Task: estimate the r2SCAN+rVV10 result for C5H5CuIN3O (space group C2/c).
Answer: m*_DOS (electrons) 10 m_e, conduction-band effective DOS at 300 K 8.2e+20 per cm³, energy distance from the lowest conduction band to the next 0.00 eV, hole effective mass mh* 1.3 m_e, mdh* 3.8 m_e and effective density of states at the valence band edge at 300 K 1.9e+20 per cm³

Q: What does r2SCAN+rVV10 give for Br5NdY (space group P21/m)?
A: The m*_DOS (electrons) is 1.9 m_e, the conduction-band effective DOS at 300 K is 6.6e+19 per cm³, the energy separation to the next conduction band of the same spin is 0.01 eV, the hole effective mass mh* is 5.3 m_e, the mdh* is 7.9 m_e and the effective density of states at the valence band edge at 300 K is 5.6e+20 per cm³.

Q: What does DFT-r2SCAN give for F6LiSb (space group R-3)?
A: The m*_DOS (electrons) is 1.0 m_e, the conduction-band effective DOS at 300 K is 2.5e+19 per cm³, the hole effective mass mh* is 18 m_e, the mdh* is 37 m_e, the effective density of states at the valence band edge at 300 K is 5.6e+21 per cm³ and the energy offset between the first and second valence bands is 0.00 eV.

Q: What does r2SCAN+rVV10 give for Ag2HgSnSeS3 (space group Cm)?
A: The m*_DOS (electrons) is 0.068 m_e, the conduction-band effective DOS at 300 K is 4.5e+17 per cm³, the energy distance from the lowest conduction band to the next is 2.42 eV, the hole effective mass mh* is 0.65 m_e, the mdh* is 1.2 m_e and the effective density of states at the valence band edge at 300 K is 3.1e+19 per cm³.

Task: estimate the r2SCAN+rVV10 result for NaOH·4H2O (space group C2).
Answer: m*_DOS (electrons) 0.53 m_e, conduction-band effective DOS at 300 K 9.7e+18 per cm³, energy distance from the lowest conduction band to the next 2.17 eV, hole effective mass mh* 9.8 m_e, mdh* 15 m_e and effective density of states at the valence band edge at 300 K 1.4e+21 per cm³

Task: estimate the r2SCAN+rVV10 result for AlKSe2 (space group C2/c).
Answer: m*_DOS (electrons) 0.28 m_e, conduction-band effective DOS at 300 K 3.6e+18 per cm³, energy distance from the lowest conduction band to the next 0.46 eV, hole effective mass mh* 1.4 m_e, mdh* 2.3 m_e and effective density of states at the valence band edge at 300 K 8.8e+19 per cm³

Task: estimate the r2SCAN+rVV10 result for C12H13N3O (space group P-1).
Answer: m*_DOS (electrons) 12 m_e, conduction-band effective DOS at 300 K 1e+21 per cm³, energy distance from the lowest conduction band to the next 0.14 eV, hole effective mass mh* 9.2 m_e, mdh* 10 m_e and effective density of states at the valence band edge at 300 K 8.1e+20 per cm³

Task: estimate the r2SCAN+rVV10 result for AgBr5K2Zn (space group Cmc21).
Answer: m*_DOS (electrons) 0.41 m_e, conduction-band effective DOS at 300 K 6.5e+18 per cm³, energy distance from the lowest conduction band to the next 0.63 eV, hole effective mass mh* 2.2 m_e, mdh* 4.3 m_e and effective density of states at the valence band edge at 300 K 2.2e+20 per cm³

Task: estimate the DFT-r2SCAN result for Ca4PbSn (space group P4/mmm).
Answer: m*_DOS (electrons) 0.51 m_e, conduction-band effective DOS at 300 K 9.2e+18 per cm³, energy distance from the lowest conduction band to the next 0.07 eV, hole effective mass mh* 2.8 m_e, mdh* 9.0 m_e and effective density of states at the valence band edge at 300 K 6.7e+20 per cm³

Q: What does r2SCAN+rVV10 give for fcc Kr (space group Fm-3m)?
A: The m*_DOS (electrons) is 0.45 m_e, the conduction-band effective DOS at 300 K is 7.6e+18 per cm³, the hole effective mass mh* is 3.7 m_e, the mdh* is 11 m_e, the effective density of states at the valence band edge at 300 K is 9.5e+20 per cm³ and the energy offset between the first and second valence bands is 0.00 eV.

Task: estimate the DFT-r2SCAN result for BiGa2AlS6 (space group C2/c).
Answer: m*_DOS (electrons) 0.91 m_e, conduction-band effective DOS at 300 K 2.2e+19 per cm³, energy distance from the lowest conduction band to the next 0.50 eV, hole effective mass mh* 1.6 m_e, mdh* 4.9 m_e and effective density of states at the valence band edge at 300 K 2.7e+20 per cm³

Task: estimate the r2SCAN+rVV10 result for C14H17ClO3S (space group P21).
Answer: m*_DOS (electrons) 9.8 m_e, conduction-band effective DOS at 300 K 7.7e+20 per cm³, energy distance from the lowest conduction band to the next 0.00 eV, hole effective mass mh* 11 m_e, mdh* 8.3 m_e and effective density of states at the valence band edge at 300 K 6e+20 per cm³

Task: estimate the r2SCAN+rVV10 result for KIBr6 (space group P1).
Answer: m*_DOS (electrons) 5.0 m_e, conduction-band effective DOS at 300 K 2.8e+20 per cm³, energy distance from the lowest conduction band to the next 0.20 eV, hole effective mass mh* 1.9 m_e, mdh* 2.4 m_e and effective density of states at the valence band edge at 300 K 9.3e+19 per cm³

Task: estimate the r2SCAN+rVV10 result for I4InNaO12 (space group P21/c).
Answer: m*_DOS (electrons) 3.7 m_e, conduction-band effective DOS at 300 K 1.8e+20 per cm³, energy distance from the lowest conduction band to the next 0.06 eV, hole effective mass mh* 2.5 m_e, mdh* 2.6 m_e and effective density of states at the valence band edge at 300 K 1.1e+20 per cm³

Q: What does r2SCAN+rVV10 give for KNa3Au2Bi2 (space group Pm)?
A: The m*_DOS (electrons) is 0.39 m_e, the conduction-band effective DOS at 300 K is 6.2e+18 per cm³, the energy distance from the lowest conduction band to the next is 0.55 eV, the hole effective mass mh* is 0.44 m_e, the mdh* is 1.6 m_e and the effective density of states at the valence band edge at 300 K is 5.2e+19 per cm³.

Task: estimate the DFT-r2SCAN result for LiNa3O6TeZn (space group C2).
Answer: m*_DOS (electrons) 0.44 m_e, conduction-band effective DOS at 300 K 7.2e+18 per cm³, energy distance from the lowest conduction band to the next 3.76 eV, hole effective mass mh* 7.9 m_e, mdh* 22 m_e and effective density of states at the valence band edge at 300 K 2.6e+21 per cm³

Q: What does DFT-r2SCAN give for CsF4IO (space group Pnma)?
A: The m*_DOS (electrons) is 5.1 m_e, the conduction-band effective DOS at 300 K is 2.9e+20 per cm³, the energy distance from the lowest conduction band to the next is 0.00 eV, the hole effective mass mh* is 18 m_e, the mdh* is 19 m_e and the effective density of states at the valence band edge at 300 K is 2e+21 per cm³.

Q: What does DFT-r2SCAN give for KO8RhSe2 (space group R-3)?
A: The m*_DOS (electrons) is 12 m_e, the conduction-band effective DOS at 300 K is 9.8e+20 per cm³, the energy distance from the lowest conduction band to the next is 0.07 eV, the hole effective mass mh* is 25 m_e, the mdh* is 31 m_e and the effective density of states at the valence band edge at 300 K is 4.4e+21 per cm³.

Q: What does r2SCAN+rVV10 give for C20H12F4N2 (space group P21/c)?
A: The m*_DOS (electrons) is 7.3 m_e, the conduction-band effective DOS at 300 K is 4.9e+20 per cm³, the energy distance from the lowest conduction band to the next is 0.00 eV, the hole effective mass mh* is 7.1 m_e, the mdh* is 7.1 m_e and the effective density of states at the valence band edge at 300 K is 4.8e+20 per cm³.

Task: estimate the r2SCAN+U result for F7MnSc (space group P21).
Answer: m*_DOS (electrons) 38 m_e, conduction-band effective DOS at 300 K 5.9e+21 per cm³, energy separation to the next conduction band of the same spin 0.00 eV, hole effective mass mh* 11 m_e, mdh* 9.4 m_e and effective density of states at the valence band edge at 300 K 7.2e+20 per cm³

Task: estimate the r2SCAN+U result for CuMg30MnO32 (space group P4/mmm).
Answer: m*_DOS (electrons) 7.7 m_e, conduction-band effective DOS at 300 K 5.4e+20 per cm³, energy separation to the next conduction band of the same spin 2.99 eV, opposite-spin CB edge relative to the overall CB minimum 3.15 eV, hole effective mass mh* 13 m_e and mdh* 7.2 m_e

Task: estimate the r2SCAN+rVV10 result for Pt3Rb2Se4 (space group Fmmm).
Answer: m*_DOS (electrons) 1.3 m_e, conduction-band effective DOS at 300 K 3.9e+19 per cm³, energy distance from the lowest conduction band to the next 0.56 eV, hole effective mass mh* 0.73 m_e, mdh* 0.76 m_e and effective density of states at the valence band edge at 300 K 1.7e+19 per cm³

Q: What does r2SCAN+rVV10 give for ZnAu2(CN)8·8H2O (space group P-1)?
A: The m*_DOS (electrons) is 4.6 m_e, the conduction-band effective DOS at 300 K is 2.5e+20 per cm³, the energy distance from the lowest conduction band to the next is 0.11 eV, the hole effective mass mh* is 37 m_e, the mdh* is 14 m_e and the effective density of states at the valence band edge at 300 K is 1.4e+21 per cm³.

Q: What does r2SCAN+rVV10 give for C8H10F3N3O3 (space group P-1)?
A: The m*_DOS (electrons) is 6.1 m_e, the conduction-band effective DOS at 300 K is 3.8e+20 per cm³, the energy distance from the lowest conduction band to the next is 0.00 eV, the hole effective mass mh* is 3.1 m_e, the mdh* is 4.4 m_e and the effective density of states at the valence band edge at 300 K is 2.3e+20 per cm³.